First-principles data

Calculations on Bi2Te3-type indium sesquitelluride in R-3m, No. 166 with HSE06+D3(BJ) yield a frequency of the lowest Γ-point optical mode (negative values denote imaginary frequencies) of -28.15 cm⁻¹.

Calculations on antimony monohydride in Ama2, No. 40 with vdW-DF2 (remark: doubtful: it relaxed to a cell whose proportions differ from the given one's by over 8%) yield a frequency of the lowest Γ-point optical mode (negative values denote imaginary frequencies) of 34.35 cm⁻¹.

Calculations on VGaRu2 in P4/mmm, No. 123 with DFT-PBEsol yield a frequency of the lowest Γ-point optical mode (negative values denote imaginary frequencies) of 125.8 cm⁻¹.

With DFT-r2SCAN, we obtain for MgZn2Sb2 in P-3m1, No. 164 a frequency of the lowest Γ-point optical mode (negative values denote imaginary frequencies) of 43.16 cm⁻¹.

Calculations on magnesium selenate in Pmn21, No. 31 with DFT-PBEsol yield a frequency of the lowest Γ-point optical mode (negative values denote imaginary frequencies) of 117.0 cm⁻¹, a direction-averaged optical dielectric constant of 3.106, an average lattice thermal conductivity at 300 K of 4.157 W/(m K), an average κL at 300 K (isotopically pure) of 4.195 W/(m K) and a long-wavelength index of refraction (isotropic average) of 1.762.

With DFT-PBEsol, we obtain for Al4As3Sb in Pmm2, No. 25 (+1% equibiaxial strain in (001)) a frequency of the lowest Γ-point optical mode (negative values denote imaginary frequencies) of 66.26 cm⁻¹, an average lattice thermal conductivity at 300 K of 36.00 W/(m K) and an average κL at 300 K (isotopically pure) of 36.38 W/(m K).

Calculations on Mg2Cd3S3Se2 in R3m (+1.5% biaxial strain in the (0001) plane) with DFT-HSE06 yield a frequency of the lowest Γ-point optical mode (negative values denote imaginary frequencies) of 29.88 cm⁻¹.

With PET-OMAD-S (machine-learned potential), we obtain for Y2PtIn in P4/mmm, No. 123 a frequency of the lowest Γ-point optical mode (negative values denote imaginary frequencies) of 73.58 cm⁻¹.